First-principles data

## barium cobalt nitride BaCoN in Pnma, no. 62
r²SCAN results
magnetic moment: 0.00 μB/formula unit

## sodium lithium phosphide NaLi$_2$P in Fm$\bar{3}$m, no. 225
r²SCAN results
net moment: 0.00 μB/formula unit

## KSbP$_2$S$_6$ in P2$_1$, no. 4
r2SCAN+rVV10 results
net moment: 0.00 μB/formula unit

## TlGe2SbSe6 in P1
r2SCAN+rVV10 results
magnetic moment: 0.00 μB per formula unit

## cobaltosic oxide in Fd$\bar{3}$m, no. 227
WC results
magnetic moment: 0.00 μB/formula unit

## famatinite-type InGa$_3$P$_4$
r²SCAN results
magnetic moment per formula unit: 0.00 μB

## MnFe2Pt3 in P2/m
TASK results
remark: not the ground state
magnetic moment per formula unit: 11.65 μB

## tin telluride Sn$_2$Te$_3$ in R$\bar{3}$m, no. 166
r²SCAN results
total magnetic moment per formula unit: 0.00 μB

## yttrium iridium silicide Y$_5$Ir$_2$Si in I4/mcm, no. 140
r²SCAN results
net moment per formula unit: 0.00 μB

## Cu$_3$BS$_3$ in Pnma, no. 62
r2SCAN+rVV10 results
net magnetic moment per formula unit: 0.00 μB

## barium tin sulfide BaSn$_3$S$_4$ in P2$_1$/m, no. 11
r2SCAN+rVV10 results
total spin moment per formula unit: 0.00 μB

## NaCoC2O6 in No. 147
r²SCAN results
net magnetic moment: 0.00 μB per formula unit

## CuMnB2O8 in C2
GGA-PBE results
total magnetic moment: 0.00 μB per formula unit

## YbCu$_4$In intermetallic in F$\bar{4}$3m, no. 216
r²SCAN results
magnetic moment per formula unit: 0.00 μB

## titanium indium fluoride TiInF$_6$ in R$\bar{3}$, no. 148
mBEEF results
remark: another spin order may be lower
total spin moment: 1.00 μB per formula unit

## yttrium hafnium nitride Y$_7$HfN$_8$ in Fm$\bar{3}$m, no. 225
r²SCAN results
magnetic moment per formula unit: 0.00 μB

## GdCuAl$_3$ intermetallic in I4mm, no. 107
r²SCAN results
total spin moment: 0.00 μB/formula unit

## V$_5$O$_4$(BO$_3$)$_2$ in P2$_1$2$_1$2, no. 18
r2SCAN+U results
total magnetic moment per formula unit: 0.00 μB

## ScAg3Sb2 in P4mm
r2SCAN+rVV10 results
total magnetic moment per formula unit: 0.00 μB

## vanadium(IV) oxybromide in Immm, no. 71
r2SCAN+rVV10 results
net magnetic moment: 0.00 μB/formula unit

## YScMn$_2$CSi$_2$ in Cm, no. 8
HSE results
total spin moment per formula unit: 5.0 μB

## scandium oxide Sc$_5$O$_2$ in C2/c, no. 15
r2SCAN+rVV10 results
net magnetic moment per formula unit: 0.00 μB

## silver tetrachlorogallate in Cmcm, no. 63
r²SCAN results
total spin moment per formula unit: 0.00 μB

## Cs$_2$SrSn$_4$ intermetallic in P2$_1$/m, no. 11
r²SCAN results
net moment per formula unit: 0.00 μB

## Zr$_2$VS$_4$Te$_2$ in Cm, no. 8
r2SCAN+D3(BJ) results
remark: another spin order may be lower
net magnetic moment per formula unit: 1.31 μB

## Li$_8$Cr$_3$Si$_6$F$_6$ in I4/mmm, no. 139
r²SCAN results
remark: the magnetic order is undecided
net magnetic moment: 1.98 μB/formula unit

## vanadium tin platinum selenide V$_2$SnPt$_2$Se$_{10}$ in Cm, no. 8
rVV10 results
remark: another spin order may be lower
net magnetic moment per formula unit: 2.37 μB

## diruthenium trisilicide in P$\bar{3}$m1, no. 164
r²SCAN results
net moment per formula unit: 0.00 μB

## Fe$_4$PtNi$_2$ intermetallic in R$\bar{3}$m, no. 166
WC results
remark: another spin order may be lower
total magnetic moment per formula unit: 12.92 μB

## Ta$_2$CrFe$_3$ intermetallic in R$\bar{3}$m, no. 166
r²SCAN results
magnetic moment: 0.00 μB per formula unit

## nickel molybdenum fluoride NiMoF$_6$ in R$\bar{3}$, no. 148
WC results
magnetic moment per formula unit: 0.00 μB

## α-phosphorus(V) nitride in C2/c, no. 15
r²SCAN results
total magnetic moment: 0.00 μB/formula unit